First-principles data

* Cs₂AgTaSe₄ [C2, monoclinic]: HSE06, on r2SCAN's cells pressure derivative of the HSE06 energy gap -22.1 meV per GPa